[DFT-PBE] LaRhB (P63/mmc): unit-cell volume (6 atoms) = 108.9 Å³
[DFT-r2SCAN] vanadium hafnium tantalum oxide VHf₂TaO₈ (No. 35): unit cell volume (Z = 2) = 282.6 Å³, volume per atom = 11.78 Å³